r2SCAN meta-GGA gives MoAlCN (space group P63mc) a unit cell volume of 74.72 Å³ and a number of atoms in the cell of 8.
revPBE+D3 gives Mn3Ta2O8 (space group I41/a) (remark: D3 may have made this false) a unit cell volume of 1234 Å³, a number of formula units Z of 8 and a volume per atom of 11.87 Å³.